First-principles data

r²SCAN gives thoreaulite (Ta$_{2}$SnO$_{6}$) a unit-cell volume of 467.0 Å³ and a number of formula units Z of 4.
MACE-MPA-0 (machine-learned potential) predicts that monoclinic antimony pentasulfide (No. 15) has a unit cell volume (28 atoms) of 759.3 Å³.
GGA-PBE gives orthorhombic MgZnCl$_{4}$ (No. 65) a unit cell volume (12 atoms) of 267.5 Å³ and a volume per atom of 22.29 Å³.
r²SCAN gives GaAl3N4 (P-43m) a unit cell volume (8 atoms) of 85.28 Å³.
r²SCAN predicts that monoclinic CaVO$_{3}$ (No. 15) has a volume of the conventional unit cell of 520.4 Å³ and a number of atoms in the cell of 40.
GGA-PBEsol gives matlockite-type BaFI a cell volume of 168.4 Å³ and a number of atoms in the cell of 6.
PET-OMat-S (machine-learned potential) gives tetragonal ZrScTi$_{2}$V$_{2}$Ru$_{2}$ (No. 115) a volume of the conventional unit cell (Z = 1) of 132.6 Å³ and a volume per atom of 16.58 Å³.
r²SCAN gives Sr2InSn (Fm-3m) a volume of the unit cell (16 atoms) of 531.2 Å³ and a volume per atom of 33.20 Å³.
r²SCAN gives cubic MgPtBi (No. 216) a volume of the conventional unit cell of 270.1 Å³ and a number of atoms in the cell of 12.
LAK gives NaCl-type ytterbium phosphide a unit cell volume of 181.0 Å³ and a number of formula units Z of 4.
r²SCAN gives Ba8Zr3Sb4O24 (Pm-3m) a unit-cell volume of 571.0 Å³ and a number of atoms in the cell of 39.
r²SCAN predicts that tetragonal ThIr$_{4}$Pt$_{8}$ (No. 139) has a unit cell volume (Z = 2) of 430.8 Å³.
GGA-PBE gives Ni3Zn2Al (P4/mmm) a volume of the unit cell (6 atoms) of 72.51 Å³.
GGA-PBE predicts that monoclinic niobium tetrachloride (No. 12) has a unit-cell volume of 633.0 Å³, a number of atoms in the cell of 20 and a volume per atom of 31.65 Å³.
r²SCAN predicts that tetragonal scandium tantalate (No. 113) has a volume of the unit cell (Z = 2) of 142.1 Å³ and a volume per atom of 11.84 Å³.
Stillinger-Weber (force field) gives trigonal CdZn$_{2}$S$_{3}$ (No. 156) a unit cell volume of 128.1 Å³ and a number of formula units Z of 1.
GGA-PBEsol gives PtIr3GeSi3 (Pm) a unit cell volume (8 atoms) of 117.0 Å³.
MACE-MPA-0 (machine-learned potential) gives SrCaSc2P2O2 (Pm) a unit-cell volume of 179.0 Å³ and a number of atoms in the cell of 8.
RPBE predicts that tetragonal Fe$_{2}$PtNi$_{9}$ (No. 123) has a cell volume V of 141.6 Å³ and a number of formula units Z of 1.
GGA-PBEsol predicts that orthorhombic TlGaPAs (No. 17) has a unit-cell volume (8 atoms) of 198.3 Å³.
PET-OMat-S (machine-learned potential) gives orthorhombic CrGeTe$_{2}$ (No. 58) a volume of the conventional unit cell (8 atoms) of 206.9 Å³.
r2SCAN+rVV10 gives CoMnSe3 (P6322) a cell volume V of 188.9 Å³ and a number of atoms in the cell of 10.
r²SCAN gives monoclinic La$_{2}$ScNiPt$_{2}$C$_{4}$ (No. 6) a unit-cell volume of 1301 Å³, a number of atoms in the cell of 80 and a volume per atom of 16.26 Å³.
r²SCAN predicts that DyZrSb (I4/mmm) has a cell volume V (12 atoms) of 302.6 Å³ and a volume per atom of 25.22 Å³.
r2SCAN+rVV10 predicts that monoclinic C$_{11}$H$_{10}$N$_{2}$O$_{2}$ (No. 4) has a unit-cell volume (Z = 2) of 452.5 Å³.
PET-OMAD-S (machine-learned potential) predicts that monoclinic Rb$_{3}$LiI$_{8}$ (No. 8) has a unit cell volume of 1081 Å³ and a number of atoms in the cell of 24.
SevenNet-l3i5 (machine-learned potential) predicts that Ni3AgAl4 (P4/mmm) has a volume of the conventional unit cell of 106.2 Å³, a number of atoms in the cell of 8 and a volume per atom of 13.27 Å³.
optPBE-vdW gives Cu4ZnHgSn2Se6Te2 (Cm) a volume of the unit cell of 851.9 Å³, a number of formula units Z of 2 and a volume per atom of 26.62 Å³.
r²SCAN predicts that rock-salt cadmium selenide has a unit cell volume of 184.3 Å³, a number of formula units Z of 4 and a volume per atom of 23.04 Å³.
LDA gives monoclinic Sr$_{2}$CaNi$_{3}$Si$_{6}$ (No. 12) a cell volume V (24 atoms) of 420.2 Å³.
r2SCAN+U gives CuB2O4 (I-42d) a unit cell volume (84 atoms) of 743.4 Å³ and a volume per atom of 8.850 Å³.
BLYP+D3 gives orthorhombic Cu$_{2}$GaAlO$_{4}$ (No. 51) a unit cell volume (16 atoms) of 174.0 Å³.